paramontroseite VO2 [Pnma], -2.4% biaxial strain in the (010) plane, other dimensions held | PBEsol+DMFT | electronic heat capacity coefficient γ 24.603 mJ/(mol K²)
Cu₂Ni₃Ru₂ [R3m, rhombohedral], (11-20) facet, 3.9 Å thick film | PBEsol+DMFT | electronic heat capacity coefficient γ 40.194 mJ/(mol K²)